Computed values

Q: What does r2SCAN give for FeNi$_2$ [P4/mmm]?
A: The net magnetic moment is 4.40 μB per formula unit.

Q: What does PBEsol+U+SOC give for ferric antimonate [Cmmm] (remark: other calculations of this phase find no net moment)?
A: The net moment per formula unit is 5.00 μB.

Task: estimate the r²SCAN+D4 result for C3O3N3Cl3 [Cm].
Answer: total magnetic moment per formula unit 0.00 μB

Q: What does r2SCAN give for GeTa$_4$ [R$\bar{3}$m]?
A: The magnetic moment is 0.00 μB per formula unit.

Task: estimate the r2SCAN result for FHfN [P2$_1$/c].
Answer: net magnetic moment per formula unit 0.00 μB

Task: estimate the r²SCAN+U result for Mn4OF6 [P63mc].
Answer: net moment 0.00 μB per formula unit

Q: What does PBE give for chalcopyrite lithium aluminum ditelluride?
A: The magnetic moment is 0.00 μB/formula unit.

Task: estimate the r2SCAN result for BaNa$_2$S$_4$Si [I$\bar{4}$2m].
Answer: net moment per formula unit 0.00 μB

Q: What does r²SCAN+U+rVV10 give for GeO$_6$Ti$_2$ [P$\bar{3}$1m]?
A: The magnetic moment is 0.00 μB per formula unit.

Q: What does r²SCAN+U give for CuMg$_2$NiO$_4$ [I4/mcm]?
A: The magnetic moment is 0.00 μB/formula unit.

Task: estimate the r2SCAN result for AlCScTe [Pna2$_1$].
Answer: total spin moment 0.00 μB/formula unit

Task: estimate the PBEsol result for Ga$_5$Ni [I4/mcm].
Answer: total spin moment per formula unit 0.00 μB